Simulation summary

Calculations on RbO$_3$ in P2$_1$/c with r²SCAN yield a highest magnetic moment on any atom of 0.29 μ_B, a magnetization of 0.00 T and a lowest energy among non-FM spin configurations, referenced to FM of -1 meV per magnetic atom.

With r²SCAN, we obtain for HfTi$_2$Sb in P4$_2$/mmc (remark: the magnetic order is undecided) a highest magnetic moment on any atom of 0.72 μ_B, a magnetization of 0.35 T, an absolute value of the spin polarization at E$_F$ of 1 % and a lowest energy among non-FM spin configurations, referenced to FM of 0.0 meV per magnetic atom.

With r²SCAN+U, we obtain for SrFeTeO$_6$ in C2 (remark: the magnetic order is undecided) a highest magnetic moment on any atom of 3.40 μ_B, a magnetization of 0.38 T and a lowest energy among non-FM spin configurations, referenced to FM of 0.0 meV per magnetic atom.

With r²SCAN+rVV10, we obtain for NaMn2CrO6 in P63/mcm (remark: the magnetic order is undecided) a highest magnetic moment on any atom of 2.47 μ_B, a magnetization of 0.00 T and a lowest energy among non-FM spin configurations, referenced to FM of -24 meV per magnetic atom.

With r²SCAN, we obtain for Mn$_2$SbAs in P$\bar{3}$m1 a highest magnetic moment on any atom of 3.88 μ_B, a magnetization of 1.11 T, an absolute value of the spin polarization at E$_F$ of 9 % and a lowest energy among non-FM spin configurations, referenced to FM of 22 meV per magnetic atom.

Calculations on NaYVO$_4$ in P4/nmm with r²SCAN+U yield a highest magnetic moment on any atom of 0.70 μ_B, a magnetization of 0.00 T and a lowest energy among non-FM spin configurations, referenced to FM of -36 meV per magnetic atom.

With r²SCAN+U, we obtain for CoTiSb$_2$O$_6$ in I$\bar{4}$2d a highest magnetic moment on any atom of 2.55 μ_B, a magnetization of 0.00 T and a lowest energy among non-FM spin configurations, referenced to FM of -7 meV per magnetic atom.

Calculations on Cr$_2$RhO$_4$ in Fd$\bar{3}$m with r²SCAN yield a highest magnetic moment on any atom of 2.38 μ_B, a magnetization of 0.45 T and a lowest energy among non-FM spin configurations, referenced to FM of -156 meV per magnetic atom.